First-principles data

bismuth sulfide (R-3m, no. 166); HSE06+D3; net magnetic moment 0.00 μB per formula unit
copper indium aluminum telluride (CuInAlTe4) (Pmma, no. 51); r2SCAN+rVV10; net magnetic moment 0.00 μB/formula unit
Li5Mn3O8 (P1); r2SCAN+U (remark: the magnetic order is undecided); total magnetic moment per formula unit 10.00 μB
chromium diselenide (Fd-3m, no. 227); DFT (PBE); total spin moment per formula unit 2.22 μB
gallium molybdenum oxide (Ga2MoO6) (P42/mnm, no. 136); r2SCAN+rVV10; total spin moment 0.00 μB/formula unit
Y3Mn4Sn4 intermetallic (Immm, no. 71); hybrid DFT (HSE06) (remark: another spin order may be lower); magnetic moment per formula unit 16.43 μB
Fe2MnGa intermetallic (Fm-3m, no. 225); BLYP (remark: in its own antiferromagnetic order); total spin moment 0.00 μB/formula unit
Ba2Cu2Cr2TeS5 (Pm); hybrid DFT (HSE06) (remark: another spin order may be lower); magnetic moment 6.0 μB/formula unit